Simulation summary

1. VW4Cr in P4/mmm: r2SCAN CIELAB lightness 81, a* (CIELAB colour) 0.00, yellowness (b*) 1, CIELAB chroma 1
2. HfZr12In3 in P4/mmm: r2SCAN CIELAB lightness 80, a* (CIELAB colour) 1, yellowness (b*) 3, CIELAB chroma 3
3. BaIrGa in P4/nmm: r2SCAN+rVV10 CIELAB lightness 72, a* (CIELAB colour) 6, yellowness (b*) -1, CIELAB chroma 6
4. CeCuAsH in P-3m1: r2SCAN CIELAB lightness 74, a* (CIELAB colour) 1, yellowness (b*) 2, CIELAB chroma 2
5. LaZn2 in P-62m: r2SCAN CIELAB lightness 86, a* (CIELAB colour) 0.00, yellowness (b*) 2, CIELAB chroma 2
6. La3Ni4 in Cmcm: r2SCAN CIELAB lightness 79, a* (CIELAB colour) 0.00, yellowness (b*) 2, CIELAB chroma 2
7. Y6Zn23 in Fm-3m: r2SCAN CIELAB lightness 81, a* (CIELAB colour) 0.00, yellowness (b*) 2, CIELAB chroma 2
8. Ta2Fe5SiB2 in P4/mbm: r2SCAN CIELAB lightness 78, a* (CIELAB colour) -1, yellowness (b*) -1, CIELAB chroma 1
9. Sc5O6 in C2/m: r2SCAN CIELAB lightness 86, a* (CIELAB colour) -6, yellowness (b*) 29, CIELAB chroma 29
10. Ca2Zn3 in Immm: r2SCAN CIELAB lightness 86, a* (CIELAB colour) 0.00, yellowness (b*) 9, CIELAB chroma 9
11. YAu4Zn3 in R-3m: r2SCAN CIELAB lightness 86, a* (CIELAB colour) 6, yellowness (b*) 6, CIELAB chroma 8
12. Ti4GaGeN2 in P-6m2: r2SCAN CIELAB lightness 79, a* (CIELAB colour) -4, yellowness (b*) 4, CIELAB chroma 5